Calculated properties

With r2SCAN, we obtain for Sr2BeUS5 (Cmc21) a sizes of spin moments (with spin-orbit coupling, U) of 1.74 μB. With r2SCAN, we obtain for Rh5Zn6 (Immm) a states at the Fermi level of 0.51 per eV per atom. With r2SCAN with HSE06 band edges, we obtain for P substituting for Ge (P(Ge)) in zinc-blende GeSi (at the chemical potential limit most favorable to the defect) (remark: further charges may be stable) a formation energy with Fermi level at valence band top (charge +1) of 0.06 eV, a formation energy with Fermi level at valence band top (charge 0) of 1.08 eV and a formation energy with Fermi level at valence band top (charge -1) of 2.71 eV. Calculations on Au substituting for Cu in Ca2Pt3CuGa4 (P-4m2) (1 in 4) with r2SCAN+D3(BJ)-ATM yield a density of states within about 0.4 eV of the Fermi level of 0.446 states/eV per atom. With r2SCAN, we obtain for VCo5 (Cmmm) a log moment slope with log volume of 1.19 and a hydrostatic bulk modulus of 186 GPa. With r2SCAN, we obtain for MgHf3Ir4 (R-3m) a sizes of spin moments (with spin-orbit coupling, Ir) of 0.34 μB and a net spin moment (with spin-orbit coupling) of 1.35 μB per formula unit. With HSE06, we obtain for Ag2CdSnTe4 (I-42m) a lattice thermal conductivity along a at 300 K by the Boltzmann equation in HSE06 of 1.80 W/(m K), a lattice thermal conductivity along b at 300 K by the Boltzmann equation in HSE06 of 1.80 W/(m K), a lattice thermal conductivity along c at 300 K by the Boltzmann equation in HSE06 of 1.46 W/(m K), a free path beyond which half of the heat is carried at 300 K by the Boltzmann equation in HSE06 of 94.4 nm, a mean lattice thermal conductivity with one isotope of each element at 300 K by the Boltzmann equation in HSE06 of 1.69 W/(m K) and a share of the heat-carrying phonons' scattering that is by four-phonon collisions at 300 K by the Boltzmann equation in HSE06 of 27.1 %. With N12, we obtain for a neutral W monovacancy (V(W)) (site 2 of 3) in W7Mo (R-3m) (32-atom supercell) (remark: doubtful) a density of states within about 0.4 eV of the Fermi level of 0.480 states/eV per atom.